Computed values

formula  symmetry  theory  result
LuAlO3  R3c  PBE  unit cell volume (hexagonal axes, Z = 6) 311.9 Å³
trigonal Na2HfF6  #162  r2SCAN  unit-cell volume 123.3 Å³; number of formula units Z 1
trigonal W2TiSiC4  #156  PET-MAD-S 1.6 (machine-learned potential)  cell volume (8 atoms) 97.41 Å³
rhombohedral RhF3  #167  PET-OMAD-S (machine-learned potential)  unit cell volume (hexagonal axes, Z = 6) 281.6 Å³; volume per atom 11.73 Å³